DFT (PBE) run on MoSiC2 (No. 186), neutral carbon vacancy defect (VC) (next to 3 Mo and 1 Si), 32-atom cell finished: D(E) averaged from about 0.4 eV below to about 0.4 eV above EF = 0.474 states/eV per atom
TPSS run on PbAg3 (No. 221) (remark: doubtful: the k-mesh, or the interpolation on it, may be too coarse) finished: D(E) averaged from about 0.4 eV below to about 0.4 eV above EF = 0.297 states/eV per atom
r2SCAN meta-GGA run on Cd3BaO4 (No. 221) (remark: doubtful) finished: D(E) averaged from about 0.4 eV below to about 0.4 eV above EF = 0.077 states/eV per atom
optB88-vdW run on Pt2LaGeSi (No. 129) finished: D(E) averaged from about 0.4 eV below to about 0.4 eV above EF = 0.497 states/eV per atom
DFT-LDA run on V (Im-3m) finished: D(E) averaged from about 0.4 eV below to about 0.4 eV above EF = 1.511 states/eV per atom
r2SCAN meta-GGA run on TiPdSi2 (Pmc21), neutral Si vacancy (next to 3 Pd, 2 Si and 4 Ti), 32-atom cell finished: D(E) averaged from about 0.4 eV below to about 0.4 eV above EF = 0.503 states/eV per atom
WC run on SnNb6Sb (No. 200) (remark: doubtful) finished: D(E) averaged from about 0.4 eV below to about 0.4 eV above EF = 0.813 states/eV per atom
DFT (PBE) run on WTe2, neutral tellurium vacancy defect (VTe) (site 1 of 2) in a sheet, 36-atom cell finished: D(E) averaged from about 0.4 eV below to about 0.4 eV above EF = 0.256 states/eV per atom
DFT-LDA run on ε-TiH2 (No. 139) finished: D(E) averaged from about 0.4 eV below to about 0.4 eV above EF = 0.379 states/eV per atom
DFT (PBE) run on Sc2SbP (P4/mmm) finished: D(E) averaged from about 0.4 eV below to about 0.4 eV above EF = 0.153 states/eV per atom, ΔE_mix vs. Fm-3m ScSb and Fm-3m ScP = 131.4 meV atom⁻¹
TPSS run on Ti3Mo3Al2C4 (P-3m1), at 12 GPa (remark: doubtful: the average over energy may be far from the value at the Fermi level itself, and can even change the other way) finished: D(E) averaged from about 0.4 eV below to about 0.4 eV above EF = 0.429 states/eV per atom
r2SCAN meta-GGA run on orthorhombic RuB2, nickel on the ruthenium site (NiRu), 1 in 8 finished: D(E) averaged from about 0.4 eV below to about 0.4 eV above EF = 0.280 states/eV per atom
DFT (PBEsol) run on ZnAlLi2 (No. 216), 1 + 1 superlattice finished: D(E) averaged from about 0.4 eV below to about 0.4 eV above EF = 0.235 states/eV per atom, Hill shear modulus = 40.48 GPa, modulus of elasticity (Hill average) = 95.44 GPa, maximum zone-centre phonon frequency ω_max of the modelled cell = 409.6 cm^-1, direction-averaged ωp = 7.142 eV, orientationally averaged ρλ figure of merit = 10.54 10⁻¹⁶ Ω m²
r²SCAN+D3(BJ) run on alpha-SnO, phosphorus on the oxygen site (PO), 1 in 16 finished: D(E) averaged from about 0.4 eV below to about 0.4 eV above EF = 0.097 states/eV per atom
SCAN run on NbTa4C5 (No. 166), boron on the carbon site (BC) (site 2 of 3), 6.67% B finished: D(E) averaged from about 0.4 eV below to about 0.4 eV above EF = 0.312 states/eV per atom
rev-vdW-DF2 run on NaCl-type LaTe finished: D(E) averaged from about 0.4 eV below to about 0.4 eV above EF = 0.557 states/eV per atom
DFT (PBE) run on NbWTe4 (P-6m2), As substituting for Te (next to 3 W), 1 in 16 (remark: doubtful: the average over energy may be far from the value at the Fermi level itself, and can even change the other way) finished: D(E) averaged from about 0.4 eV below to about 0.4 eV above EF = 0.546 states/eV per atom
revPBE run on FeSe (No. 194), no spin finished: D(E) averaged from about 0.4 eV below to about 0.4 eV above EF = 1.280 states/eV per atom
revTPSS run on Ag (No. 225) finished: D(E) averaged from about 0.4 eV below to about 0.4 eV above EF = 0.275 states/eV per atom
DFT (PBE) run on In2PdAg5Au2 (No. 6) finished: D(E) averaged from about 0.4 eV below to about 0.4 eV above EF = 0.300 states/eV per atom
PBE+D4 run on LiBe2 (No. 227), neutral lithium vacancy defect (VLi), 48-atom cell finished: D(E) averaged from about 0.4 eV below to about 0.4 eV above EF = 0.273 states/eV per atom
RPBE run on Ga3TiO6 (No. 146) (remark: doubtful) finished: D(E) averaged from about 0.4 eV below to about 0.4 eV above EF = 0.310 states/eV per atom, spin polarisation near the Fermi level = 92.27 %
DFT (PBEsol) run on Hf4CN3 (Pm-3m) (remark: doubtful) finished: D(E) averaged from about 0.4 eV below to about 0.4 eV above EF = 0.258 states/eV per atom, ΔE_mix vs. Fm-3m HfC and Fm-3m HfN = -38.06 meV atom⁻¹
optB88-vdW run on ReMoS4 (No. 12) finished: D(E) averaged from about 0.4 eV below to about 0.4 eV above EF = 0.467 states/eV per atom
TPSS run on IrAg3 (No. 221) finished: D(E) averaged from about 0.4 eV below to about 0.4 eV above EF = 0.749 states/eV per atom, enthalpy of mixing ΔH_mix with respect to pure Fm-3m iridium and Fm-3m silver = 403.3 meV atom⁻¹
DFT (PBEsol) run on Ti6Hf2CN7 (No. 139), tin on the titanium site (SnTi) (next to 1 C and 5 N), 1 in 12 finished: D(E) averaged from about 0.4 eV below to about 0.4 eV above EF = 0.399 states/eV per atom
PBE+D3(BJ) run on Li2Zn2GaSb (Pm), neutral Ga-on-Sb antisite (next to 6 Li and 5 Zn), 36-atom cell finished: D(E) averaged from about 0.4 eV below to about 0.4 eV above EF = 0.239 states/eV per atom
DFT (PBEsol) run on Rh2Ru5 (No. 12) finished: D(E) averaged from about 0.4 eV below to about 0.4 eV above EF = 1.047 states/eV per atom
DFT (PBEsol) run on Sc2ZrB6 (No. 166) finished: D(E) averaged from about 0.4 eV below to about 0.4 eV above EF = 0.255 states/eV per atom, Hill shear modulus = 220.2 GPa, modulus of elasticity (Hill average) = 493.7 GPa, maximum zone-centre phonon frequency ω_max of the modelled cell = 813.1 cm^-1, ΔE_mix vs. P6/mmm ZrB2 and P6/mmm ScB2 = -0.195 meV atom⁻¹, ν (Hill average) = 0.121
r²SCAN+rVV10 run on CoAg3Cu2Sn6 (P-3m1) finished: D(E) averaged from about 0.4 eV below to about 0.4 eV above EF = 0.422 states/eV per atom
optB88-vdW run on NbTa5N6 (No. 189) finished: D(E) averaged from about 0.4 eV below to about 0.4 eV above EF = 0.113 states/eV per atom
LDA+SOC run on 4H-NbSe2 finished: D(E) averaged from about 0.4 eV below to about 0.4 eV above EF = 0.743 states/eV per atom